Compound; Space group; System; Theory; Remark; Result
Tl3BS3; P21/m, No. 11; Va_Tl, reduced coordinates (0.17, 0.25, 0.02), position 2e; HSE06; further charges may be stable; "(0/1-) acceptor level above the valence band 0.01 eV; (0/1-) acceptor level below the conduction band 1.74 eV"
CrFe4Pd; F-43m, No. 216; -; r²SCAN; -; "Cr-site Vzz 0.00 ×10²¹ V/m²; Fe-site Vzz -9.99 ×10²¹ V/m²; ηQ(Fe) 0.00; Pd-site Vzz 0.00 ×10²¹ V/m²"
MgTaNi4; F-43m; -; r²SCAN; -; "mean net atomic charge of Mg from Bader analysis 1.59 e; mean net atomic charge of Ta from Bader analysis 1.00 e; mean net atomic charge of Ni from Bader analysis -0.65 e"
Co7Pt; Fm-3m, No. 225; -; r²SCAN; -; V/N 12 Å^3/atom